DFT results

Compound	Symmetry	System	Functional	Remark	Result
TlCsSe<sub>4</sub>	Cm	-	r²SCAN+rVV10	-	electron effective mass m* 0.18 m0
HfSc<sub>5</sub>N<sub>4</sub>	-	(100) surface slab, about 13 Å thick, orientation given in the ordered crystal's axes, with aluminum in place of the outermost scandium	PBEsol	-	density of states within about 0.2 eV of the Fermi energy 0.468 states/eV per atom
CaNaRbH<sub>4</sub>	I4mm	-	GW (G₀W₀@HSE06)	-	computed energy band gap 5.96 eV
1L-PtTe<sub>2</sub> contacted by HfN(100)	-	-	r²SCAN+rVV10	the sheet didn't stay whole	unrelaxed W<sub>sep</sub> 1.56 J m-2; interface distance d 2.90 Å; contact work function 2.31 eV; change in E<sub>vac</sub> after adding the 2D layer 2.20 eV